Calculations on Ni$_2$Pd$_5$Pt$_5$Si$_6$ (Amm2, #38) with DFT-PBE yield a density of 11.71 g/cm³, an energy above competing phases of 13 meV/atom, a cohesive energy of 5.30 eV/atom and a states at Fermi level of 0.21 per eV per atom.

With DFT-r2SCAN, we obtain for C15 Laves phase BaPd2 (Fd-3m) a resistivity at 300 K of a square wire 8 nm wide in r2SCAN of 103.9 μΩ cm.

Calculations on TlSnF3 (Amm2) with r2SCAN+rVV10 yield a net moment of 0.00 μB per atom.

With DFT-PBE, we obtain for LaB3O6 (C2/c) (no spin) a density of 4.10 g/cm³ and a cohesive energy of 6.93 eV/atom. In experiments on LaB3O6 (C2/c), the density is 4.2 g/cm³ (single crystal, X-ray density, X-ray diffraction).